DFT results

According to r²SCAN+rVV10, LiTlHg$_{2}$S$_{4}$ (space group I$\bar{4}$2m) has a bulk elastic modulus of 48 GPa.

According to r²SCAN, IrV$_{2}$Te$_{6}$ (space group C2/m) has a partial DOS of Ir 5d states at E$_{F}$ per eV and Ir atom of 0.14, a partial DOS of V 3d states at E$_{F}$ per eV and V atom of 0.43, a partial DOS of Te 5s states at E$_{F}$ per eV and Te atom of 0.009 and a partial DOS of Te 5p states at E$_{F}$ per eV and Te atom of 0.14.

According to HSE06, BaCu4As2 (space group Cmmm) (on the lattice of BaCu4P2) has an electronic density of states near the Fermi level (within about 0.2 eV) of 0.295 states/eV per atom.

At the r²SCAN+U level, K$_{4}$NaNp$_{3}$O$_{8}$ (space group R$\bar{3}$m) shows a theoretical band gap E$_{g}$ of the nonmetallic spin channel of 4.63 eV.

At the r²SCAN+SOC level, Be$_{2}$(BO$_{3}$)Cl (space group R$\bar{3}$c) shows a SOC-induced valence-band spin splitting of 0.00 meV, a valence-band spin-splitting coefficient α of 0.00 eV Å, a spin-orbit-induced spin splitting in the conduction band of 0.00 meV and a CB spin-splitting coefficient α of 0.00 eV Å.

At the HSE06 level, SrCa$_{7}$Mn$_{7}$CrO$_{21}$ (space group P1) shows a theoretical energy gap for one spin direction of 3.03 eV.

At the r²SCAN level, Mn5Co (space group P-62m) shows an electronic density of states near the Fermi level (within about 0.2 eV) of 1.182 states/eV per atom.

According to r²SCAN, a neutral O monovacancy in cerium monoxide (CeO) (space group Fm$\bar{3}$m) (in the cerium-rich limit, using a cell of 32 atoms) has a formation energy E$_{f}$ of 0.92 eV.

At the MN15-L level, CrPt$_{2}$In (space group P4/mmm) shows a largest local magnetic moment (spin contribution) of 4.013 Bohr magnetons.

At the r²SCAN level, Ag2AuIn (space group I4/mmm) shows a resistivity × MFP, worst axis of 12.0 ×10⁻¹⁶ Ω m².

At the PBEsol level, the (0001) hexagonal LaH$_{3}$O$_{3}$ surface (t$_{film}$ = 7.6 Å) shows a γ$_{surf}$ of 0.58 J/m^2.

At the rev-vdW-DF2 level, Nb$_{3}$Se$_{2}$Te$_{4}$ (space group P$\bar{6}$m2) shows an electronic density of states near the Fermi level (within about 0.2 eV) of 1.118 states/eV per atom.

At the HSE06+SOC level, Al$_{0.3125}$Ga$_{0.6875}$As$_{0.9375}$Sb$_{0.0625}$/InAlAs (In fraction 0.125), (001) orientation, at the in-plane lattice constant of InP shows a conduction band offset ΔE$_{c}$ (positive if lower in Al$_{0.3125}$Ga$_{0.6875}$As$_{0.9375}$Sb$_{0.0625}$) of 0.214 eV, a valence band offset ΔE$_{v}$ (positive if lower in In$_{0.125}$Al$_{0.875}$As) of 0.422 eV, a theoretical band gap E$_{g}$ of Al$_{0.3125}$Ga$_{0.6875}$As$_{0.9375}$Sb$_{0.0625}$ of 1.043 eV and a theoretical band gap E$_{g}$ of In$_{0.125}$Al$_{0.875}$As of 1.679 eV.

According to r²SCAN, PdRhO$_{3}$ (space group Cmmm) has a Néel temperature of 144 K and a mean-field estimate of the ordering temperature of 198 K.

According to r²SCAN, Pt$_{2}$Ge$_{5}$ (space group C2/c) has a D(E$_{F}$) of 0.22 per eV per atom.

According to r²SCAN, GaAlGe (space group F-43m) has a CIELAB lightness of 96, a CIELAB a* (+ red, − green) of -1, a b* of 1 and a C* (CIELAB color) of 2.